Hf5Si3 in I4/mcm / linear response in PBEsol / electron-phonon mass enhancement parameter λ: 0.58
Ag2BaSnSe4 (100) [I222] deposited on Si3N4 (10-10) [P31c] / r2SCAN+rVV10 / work of separation (WoS): 1.28 J/m^2 / minimum interfacial distance: 2.14 angstrom / interface dipole barrier: -1.10 eV
Mg3O5Se in P-1 / r2SCAN+rVV10 / mean atomic volume: 10.4 Å^3/atom
Y2Se3 in Fddd, As on Se's site, site 32h at 0.12 0.37 0.21, in the growth that favours it most / r2SCAN+rVV10 with HSE06 band edges / defect formation energy of the +3 charge state for E_F at the valence band edge: 0.89 eV / defect formation energy of the +2 charge state for E_F at the valence band edge: 1.29 eV / defect formation energy of the +1 charge state for E_F at the valence band edge: 1.29 eV / defect formation energy of the 0 charge state for E_F at the valence band edge: 1.57 eV / defect formation energy of the -1 charge state for E_F at the valence band edge: 2.46 eV
La8Rh3Ir2 in C2/m / r²SCAN (remark: metallic, and in good metals electrons carry most of the heat) / ratio of bulk to shear moduli (K/G): 2.23 / compressional wave velocity: 2.81 km s⁻¹ / S-wave velocity V_S: 1.49 km s⁻¹ / mean sound speed: 1.66 km s⁻¹ / Debye temperature (Θ_D): 156 K / κ_min: 0.32 W/mK
As3In4P in Pmm2 / HLE17 (remark: doubtful: the gap is so narrow that the bands may be crossed or inverted) / calculated smallest direct gap: 0.067 eV
Na2O8Sr3 in P-1 / HSE06 / mean atomic volume: 14.2 Å^3/atom
AlHg2LiMg2S6 in P1 / r2SCAN+rVV10 / net magnetization: 0.00 μB/atom